Nb3Mn3ZnGeSi (P-6), double counting: fixed, bands: r2scan, kelvin: 600 by r2SCAN+DMFT at 600 K with a fixed double counting → magnetic-ion contribution to the states at the poorer edge of the DMFT gap (0 if there is no gap or a wide band sets it) 0.00 %
Heusler Co2TiAl (Fm-3m) by PBEsol+DMFT at 600 K with a fixed double counting → magnetic-ion contribution to the states at the poorer edge of the DMFT gap (0 if there is no gap or a wide band sets it) 0.00 %
cubic intermetallic FeIr3 (No. 221), double counting: fixed, kelvin: 600 by r2SCAN+DMFT at 600 K with a fixed double counting → magnetic-ion contribution to the states at the poorer edge of the DMFT gap (0 if there is no gap or a wide band sets it) 0.00 %
cubic intermetallic FeCo7 (No. 229), double counting: fixed, bands: r2scan, kelvin: 600 by r2SCAN+DMFT at 600 K with a fixed double counting → magnetic-ion contribution to the states at the poorer edge of the DMFT gap (0 if there is no gap or a wide band sets it) 0.00 %